| Formula | Space group | Functional | Remark | Result |
|---|---|---|---|---|
| indium | R-3m, #166 | BEEF-vdW | - | volume of the conventional unit cell (hexagonal axes, 36 atoms) 1319 Å³; volume per atom 36.63 Å³ |
| Ni5In2 | Cccm | r2SCAN+rVV10 | - | unit cell volume (Z = 4) 367.0 Å³; volume per atom 13.11 Å³ |
| chromium(II) selenide | P63/mmc, #194 | MS0 | - | volume of the unit cell (4 atoms) 76.60 Å³ |
| AgAsO3 | C2/m, #12 | SevenNet-0 (machine-learned potential) | - | unit cell volume (Z = 4) 256.6 Å³; volume per atom 12.83 Å³ |
| alpha-magnesium hydride | P42/mnm, #136 | LAK | - | unit cell volume 60.42 Å³; number of formula units Z 2; volume per atom 10.07 Å³ |
| α-tungsten hexachloride | - | r2SCANh | - | volume of the conventional unit cell (hexagonal axes) 585.9 Å³; number of formula units Z 3 |
| In5GaSb3As3 | Cm | DFT (PBEsol) | - | volume of the conventional unit cell 726.9 Å³; number of formula units Z 2 |
| LaSeS | P21/c, #14 | r2SCAN meta-GGA | - | unit-cell volume (12 atoms) 295.3 Å³ |
| HgZn2SeTe2 | P2 | r2SCAN meta-GGA | - | unit-cell volume (6 atoms) 155.8 Å³ |
| Ni2AuPb | Fm-3m, #225 | DFT (PBEsol) | - | conventional cell volume (Z = 4) 240.0 Å³; volume per atom 15.00 Å³ |
| Rh3NiGa2 | P-3m1, #164 | HISS | - | unit-cell volume 78.76 Å³; number of atoms in the cell 6 |
| Lu2Mn2FeGaSi4 | P4/mnc, #128 | r2SCAN meta-GGA | - | unit-cell volume (Z = 4) 600.0 Å³; volume per atom 15.00 Å³ |
| Fe14CoNi | I4/mmm, #139 | rSCAN | - | unit-cell volume (Z = 2) 368.2 Å³ |
| alpha-Bi2O2(SeO3) | Aem2, #39 | r2SCAN+rVV10 | - | unit cell volume 1007 Å³; number of formula units Z 8; volume per atom 15.74 Å³ |
| Zr3Ni2Ga | P4/mmm, #123 | r2SCAN meta-GGA | - | unit cell volume 102.6 Å³; number of atoms in the cell 6 |
| Mn2IrPt | P4/mmm | DFT (PBE) | - | cell volume (4 atoms) 55.88 Å³ |
| rock-salt SrSe | Fm-3m | MACE-MPA-0 (machine-learned potential) | - | conventional cell volume 249.9 Å³; number of atoms in the cell 8; volume per atom 31.24 Å³ |
| ZrCdGa2 | P4/mmm, #123 | SevenNet-l3i5 (machine-learned potential) | - | cell volume V 74.41 Å³; number of atoms in the cell 4 |
| URh2Ge2 | P4/nmm, #129 | r2SCAN meta-GGA | not the ground state; doubtful | volume of the unit cell 177.0 Å³; number of formula units Z 2 |
| Zr2Ni3Si | P63/mmc | r2SCAN meta-GGA | - | conventional cell volume 167.8 Å³; number of atoms in the cell 12 |
| InNaO | P4/mmm, #123 | MACE-MPA-0 (machine-learned potential) | - | conventional cell volume (3 atoms) 50.21 Å³; volume per atom 16.74 Å³ |
| In2S2Te | I41md, #109 | HSE06 hybrid DFT | - | unit cell volume (Z = 4) 652.7 Å³ |
| Na3CrO4 | I-42m, #121 | r2SCAN meta-GGA | - | unit cell volume 233.1 Å³; number of atoms in the cell 16 |
| Ba2ZrPdO6 | Fm-3m | r2SCAN meta-GGA | - | unit-cell volume 550.3 Å³; number of formula units Z 4 |